First-principles data

GGA-PBEsol gives Zr4Nb4Si8Sb4Se3S in P4mm a volume of the unit cell of 426.5 Å³ and a number of atoms in the cell of 24. r²SCAN predicts that intermetallic ZrZn2Ga in P4/mmm, no. 123 has a conventional cell volume (Z = 1) of 65.56 Å³. PET-OMAD-S+D3(BJ) (machine-learned potential) gives BiSbSe3 in R3m a unit cell volume (hexagonal axes, 15 atoms) of 385.2 Å³. MACE-MPA-0 (machine-learned potential) predicts that KScTi2O6 in Amm2 has a cell volume V (20 atoms) of 246.5 Å³.